DFT results

- K3 Se6 U2 (R-3c): r2SCAN+rVV10, with faces that PET-OMat relaxed and DFT didn't formation energy of a 5 nm particle, from slabs that a learned potential alone relaxed -1.46 eV per atom